First-principles data

compound, space group, system, theory, lowest q = 0 optical phonon frequency ν_opt (minus sign if imaginary) [cm⁻¹]
In3BP4, Amm2, -, PET-MAD-S 1.6 (machine-learned potential), 53.05
LiO, P42/mnm, "+1.6% uniaxial strain along [100], other dimensions held", PBEsol, 122.2
Sr10MgCd, I4/mmm, -, MACE-MPA-0 (machine-learned potential), 36.20
Ga2Y2BN5, Imm2, -, r2SCAN, -591.8